Ti2RuO (P63/mmc)
functional: r²SCAN
unit cell volume (Z = 2): 98.56 Å³

Mg₄MnSe₂Te₃ (Imm2)
functional: HSEsol
remark: not the ground state
unit cell volume: 594.5 Å³
number of atoms in the cell: 20